First-principles data

K6OCl4 (space group R-3c); r2SCAN+rVV10; in-plane (ab) electron effective mass: 0.47 m_e; electron effective mass along c: 0.49 m_e
Rb3Hg2Br7 (rubidium mercury bromide) (space group Cmmm); r2SCAN+rVV10; electron effective mass along the a axis: 0.23 m_e; electron effective mass along c: 0.29 m_e; electron effective mass along the b axis: 0.38 m_e
Na2WF7 (space group C2/c); r2SCAN+U; electron effective mass along the b axis: 22 m_e
CaCO3·H2O (space group P31); r2SCAN+rVV10; in-plane (ab) electron effective mass: 0.86 m_e; electron effective mass along c: 1.1 m_e
CaTa2O(P4O13)(P2O7) (space group C2/m); DFT (r2SCAN); electron effective mass along the b axis: 0.53 m_e; electron effective mass along the a axis: 45 m_e
C12H18N2Zn (space group P-1); r2SCAN+rVV10; conduction-band effective mass at 3° from the a axis: 3.7 m_e; me* at 14° from b: 12 m_e; electron effective mass at 4° from the normal to the ab plane: 26 m_e
K3RhO4 (potassium rhodium oxide) (space group P-1); DFT (r2SCAN); effective mass of electrons at an angle of 16° to [10−1]: 3.5 m_e; effective mass of electrons at an angle of 13° to [1−11]: 5.8 m_e; effective mass of electrons at an angle of 20° to [110]: 28 m_e
Na3Sr3TcO8 (sodium strontium technetium oxide) (space group R-3m); DFT (r2SCAN); in-plane (ab) electron effective mass: 2.5 m_e; electron effective mass along c: 13 m_e